Computed values

Hf3ZrNi4Au2 (Amm2); PET-OMat-S (machine-learned potential); cell volume V: 324.4 Å³; number of formula units Z: 2
Sc2Se (P63mc); HSE06; unit cell volume (6 atoms): 135.0 Å³
Cu3O4 (Cmmm); r2SCAN+rVV10; conventional cell volume (14 atoms): 158.2 Å³; volume per atom: 11.30 Å³
Li3BiS4 (I-42m); HSE06; unit cell volume: 358.8 Å³; number of atoms in the cell: 16; volume per atom: 22.42 Å³
strontium cobalt tungstate (P21/c); PBE+U; conventional cell volume: 259.4 Å³; number of formula units Z: 2; volume per atom: 12.97 Å³
Ir2PtNi (P4/mmm); HSE06; volume of the conventional unit cell: 53.46 Å³; number of atoms in the cell: 4
BaIBr (Pnma); r2SCAN; cell volume (12 atoms): 455.4 Å³
GdIrO3 (Pnma); r2SCAN; volume of the conventional unit cell: 236.4 Å³; number of atoms in the cell: 20
Ga2CS (R3m); PBE; volume of the unit cell (hexagonal axes, 12 atoms): 202.9 Å³; volume per atom: 16.91 Å³
AsBi2P3 (Cm); r2SCAN+D3(BJ); cell volume V: 309.5 Å³; number of atoms in the cell: 12
rock-salt strontium sulphide (Fm-3m); MACE-MPA-0 (machine-learned potential); volume of the conventional unit cell: 222.6 Å³; number of formula units Z: 4; volume per atom: 27.83 Å³
Cu3V2O8 (P-1); r2SCAN+U; unit cell volume: 137.8 Å³; number of formula units Z: 1
TiHfNbC3 (Imm2); mBEEF; cell volume: 133.4 Å³; number of atoms in the cell: 12; volume per atom: 11.12 Å³
YO (R-3m); r2SCAN; conventional cell volume (hexagonal axes, Z = 6): 216.8 Å³; volume per atom: 18.07 Å³
W2BeB2 (P4/mbm); r2SCAN; unit cell volume (Z = 2): 100.3 Å³
TaVNi4 (P4/mmm); r2SCAN; volume of the unit cell: 72.84 Å³; number of atoms in the cell: 6